DFT results

crystal & symmetry & functional & volume of the conventional unit cell [Å³] & number of formula units Z \\
\hline
tetragonal CsRbAu$_{2}$ & P4/mmm & DFT-LDA & 126.3 & 1 \\